Computed values

Mg-Sn-Bi compound Mg6Sn5Bi (space group Immm, orthorhombic)
functional: DFT-r2SCAN
Sn 5s contribution to N(E_F) in states per eV per Sn atom: 0.077
Sn 5p contribution to N(E_F) in states per eV per Sn atom: 0.51
Bi 6s contribution to N(E_F) in states per eV per Bi atom: 0.035
Bi 6p contribution to N(E_F) in states per eV per Bi atom: 0.42